First-principles data

| formula | symmetry | case | functional | remark | transition level above valence band (+1/0) [eV] | transition level below conduction band (+1/0) [eV] |
|---|---|---|---|---|---|---|
| Ca3VN3 | Cmcm | oxygen incorporated on the nitrogen sublattice (O_N), site 8g at 0.19 0.62 0.25 | r²SCAN with HSE06 band edges | further charges may be stable | 1.30 | 0.58 |